DFT results

1. monoclinic Cu₂SiS₃: r²SCAN cell volume V 418.1 Å³, number of formula units Z 4, volume per atom 17.42 Å³
2. La₂Pt₃Ge (space group No. 166): r²SCAN unit-cell volume (hexagonal axes, 18 atoms) 359.3 Å³
3. Na2O6BrCl (space group Cm): GGA-PBEsol cell volume V (20 atoms) 322.4 Å³
4. VFe₂ (space group No. 71): GGA-PBEsol (remark: doubtful) unit cell volume (6 atoms) 68.48 Å³
5. Cr₅Te₂Se₆ (space group No. 12): r²SCAN volume of the unit cell 569.1 Å³, number of formula units Z 2
6. Sc₂YAl₂N₅ (space group No. 160): LDA volume of the conventional unit cell (hexagonal axes, Z = 3) 311.8 Å³
7. FeSbF₈ (space group No. 67): GGA-PBE unit cell volume 728.0 Å³, number of formula units Z 4
8. WTi₅ (space group No. 155): MACE-MPA-0 (machine-learned potential) unit cell volume (hexagonal axes, 18 atoms) 303.9 Å³, volume per atom 16.88 Å³
9. RhNi₇ (space group No. 225): GGA-PBEsol conventional cell volume 348.3 Å³, number of formula units Z 4
10. Zn₃Ge₃P₄F₄ (space group No. 44): SevenNet-l3i5 (machine-learned potential) volume of the unit cell (Z = 2) 512.4 Å³
11. Cs₂PtTe₈Se₈ (space group No. 117): r2SCAN+rVV10 cell volume V 1290 Å³, number of atoms in the cell 38
12. MgCr₂O₄ (space group No. 227): MACE-MPA-0 (machine-learned potential) (remark: not the ground state) unit cell volume (56 atoms) 607.9 Å³, volume per atom 10.85 Å³
13. 4H-SiC (space group P63mc): MS2 volume of the unit cell 82.41 Å³, number of atoms in the cell 8
14. Nb₂Ni₂Ru (space group No. 127): r²SCAN unit cell volume 140.6 Å³, number of atoms in the cell 10, volume per atom 14.06 Å³
15. Cu2ZnSnTe3Se (space group P1): r²SCAN unit-cell volume 217.6 Å³, number of atoms in the cell 8
16. wurtzite CdSe (space group No. 186): MACE-MPA-0 (machine-learned potential) volume of the unit cell 121.2 Å³, number of atoms in the cell 4, volume per atom 30.30 Å³